{"compound": "Ce2O9As2", "space_group": "Cmce", "method": "r2SCAN", "conduction-band density-of-states effective mass [m_0]": 24, "conduction band effective density of states Nc at 300 K [cm⁻³]": 2.9e+21, "E_CB2 − E_CB1 [eV]": 0.00, "hole effective mass [m_0]": 7.2, "mdh* [m_0]": 9.4, "effective valence band density of states (300 K) [cm⁻³]": 7.2e+20}
{"compound": "SOI2", "space_group": "P21/m", "method": "r2SCAN+D4", "remark": "doubtful: it includes the strain energy of another functional's geometry", "formation energy per atom [eV atom⁻¹]": -0.48}
{"compound": "Mo2W2S5Te3", "space_group": "P3m1", "system": "-2.4% uniaxial strain along [11-20]", "method": "PBE0-1/3", "theoretical Eg [eV]": 1.74}
{"compound": "TlMnAsI6", "space_group": "P312", "method": "r2SCAN+U+rVV10", "convex hull distance ΔE_hull [meV atom⁻¹]": 47, "volumetric mass density [g/cm³]": 5.16, "formation enthalpy with spin-orbit coupling [eV atom⁻¹]": -0.460}
{"compound": "RhSeBr", "space_group": "P21/m", "method": "HSE06", "theoretical direct gap Eg^dir [eV]": 1.82, "theoretical SOC-corrected band gap [eV]": 1.72}
{"compound": "VRh5Zn4", "space_group": "P4/mmm", "method": "r2SCAN", "Bader volume averaged over V sites [Å3]": 9.2, "Bader volume averaged over Rh sites [Å3]": 16.4, "Bader volume averaged over Zn sites [Å3]": 10.5}
{"compound": "Ni2ZrScSb2", "space_group": "I-42d", "method": "r2SCAN", "electric field gradient Vzz at Sc [×10²¹ V/m²]": -0.06, "asymmetry parameter of the electric field gradient at Sc": 0.00, "magnitude of CQ(Sc) [MHz]": 0.295, "Sc NQR frequency ν_NQR (highest line) [MHz]": 0.063, "electric field gradient Vzz at Zr [×10²¹ V/m²]": 0.18, "asymmetry parameter of the electric field gradient at Zr": 0.00}
{"compound": "PtCaGe", "space_group": "P63/mmc", "method": "HISS+SOC", "theoretical Eg [eV]": 0.00}
{"compound": "CrAu14Zn", "space_group": "Amm2", "method": "r2SCAN", "ρλ along the worst axis [×10⁻¹⁶ Ω m²]": 18.0, "transport spin polarization Pt [%]": -14}
{"compound": "La4SnBiO", "space_group": "Cmcm", "method": "r2SCAN+rVV10", "B0 [GPa]": 59}
{"compound": "Ti2Hf2N3", "space_group": "C2/m", "method": "PBEsol", "formation energy per atom [eV atom⁻¹]": -1.74}
{"compound": "Sb17S27", "space_group": "P1", "method": "r2SCAN+rVV10", "orbital-resolved DOS at EF for Sb 5s (eV⁻¹ per Sb atom)": 0.093, "orbital-resolved DOS at EF for Sb 5p (eV⁻¹ per Sb atom)": 0.029, "orbital-resolved DOS at EF for S 3p (eV⁻¹ per S atom)": 0.17}
{"compound": "monoclinic aluminum niobate", "space_group": "C2/m", "system": "free carriers (electrons)", "method": "HSE06 + SOC", "thermopower at 300 K for a doping level of 1e+18 cm⁻³ [μV K⁻¹]": -631, "thermopower at 300 K for a doping level of 1e+19 cm⁻³ [μV K⁻¹]": -433, "thermopower at 300 K for a doping level of 1e+20 cm⁻³ [μV K⁻¹]": -238, "thermopower at 300 K for a doping level of 1e+21 cm⁻³ [μV K⁻¹]": -66}
{"compound": "amorphous Sb26Ge12Te62", "method": "r2SCAN with HSE06's shift", "remark": "a learned potential made the glass; this method failed a lab check: Tauc gap, between like materials", "theoretical band gap energy by the Tauc method [eV]": 0.599}
{"compound": "Co4Fe", "space_group": "R-3m", "method": "PET-OMat-S (machine-learned potential)", "G_Hill [GPa]": 62.50, "Young's modulus (Voigt–Reuss–Hill average) [GPa]": 166.8, "C11 [GPa]": 297.6, "C12 [GPa]": 123.4, "C13 [GPa]": 86.32, "C33 [GPa]": 324.9}
{"compound": "Co4PtAl5", "space_group": "P4/mmm", "method": "PBEsol", "lowest Γ-point phonon frequency excluding acoustic modes (imaginary reported as negative) [cm-1]": 62.70}
{"compound": "zinc hydroxide (Zn(OH)2)", "space_group": "P212121", "method": "r2SCAN", "single-crystal elastic constant C11 [GPa]": 58.0, "single-crystal elastic constant C12 [GPa]": 30.1, "single-crystal elastic constant C13 [GPa]": 33.9, "single-crystal elastic constant C22 [GPa]": 77.8, "single-crystal elastic constant C23 [GPa]": 41.9, "single-crystal elastic constant C33 [GPa]": 53.9}
{"compound": "Re4TcC3", "space_group": "P-6m2", "method": "r2SCAN", "volumetric mass density [g/cm³]": 16.46, "energy above the lowest-energy combination of other phases [meV atom⁻¹]": 28, "cohesive energy of the solid [eV atom⁻¹]": 7.46, "electronic density of states at the Fermi level N(EF) [per eV per atom]": 0.25}
{"compound": "FeK2GeTe4", "space_group": "I-42m", "system": "+0.5% uniaxial strain along [001]", "method": "M06-SX", "theoretical Eg [eV]": 1.17}
{"compound": "γ′-AlPt3", "method": "MS2", "electronic density of states near the Fermi level (within about 0.2 eV) [states/eV per atom]": 0.649, "average band velocity magnitude at EF [10⁵ m/s]": 3.792}
{"compound": "calcium triphosphide (CaP3)", "space_group": "P-1", "method": "r2SCAN", "average Ca Bader charge [e]": 1.45, "average P Bader charge [e]": -0.48}
{"compound": "Pd2Mg9Ca3", "space_group": "Immm", "method": "r2SCAN", "Drude plasma frequency [eV]": 4.86, "Fermi velocity vF (rms) [×10⁵ m/s]": 6.40, "product of electrical resistivity ρ and carrier mean free path λ [×10⁻¹⁶ Ω m²]": 14.3, "smallest principal plasma frequency [eV]": 4.78, "maximum plasma frequency [eV]": 5.01, "ρ0λ along the best axis [×10⁻¹⁶ Ω m²]": 13.3}
{"compound": "Li2Mn5P4O16", "space_group": "P-1", "method": "r2SCAN+U", "magnetisation μ0M [T]": 0.18}
{"compound": "amorphous (Al2O3)0.549(Y2O3)0.133(ZrO2)0.23(La2O3)0.088", "method": "r2SCAN+rVV10", "remark": "a learned potential made the glass", "gravimetric density [g/cm³]": 4.144, "elastic modulus (E) [GPa]": 114.312, "avg. CN of cations": 5.179, "mean bond distance [Å]": 2.045, "E_form [eV atom⁻¹]": -3.447}